When Sr8Mg2Ga (#12) is calculated with r2SCAN, the total spin moment per formula unit is 0.87 μB. When Co4Hf3V (#229) is calculated with WC (remark: another spin order may be lower), the magnetic moment is 5.03 μB/formula unit. When L10 FePt (P4/mmm) is calculated with PBE0 (remark: in its own antiferromagnetic order), the net magnetic moment is 0.00 μB/formula unit. When LiAgF4 (C2/m) is calculated with r2SCAN, the magnetic moment is 0.00 μB per formula unit.